Q: What does r²SCAN give for Vac_V⁰ in LaV₃O₉ in P2₁/m, monoclinic (4f position, fractional coordinates 0.44, 0.57, 0.3, V-rich chemical potential)?
A: The E_f (unrelaxed) is 16.77 eV and the net magnetic moment change Δμ is 1 μ_B.